| crystal | space group | functional | electronic heat capacity coefficient γ [mJ/(mol K²)] |
|---|---|---|---|
| Ni4LiCu | P2/m | PBEsol+DMFT | 69.42 |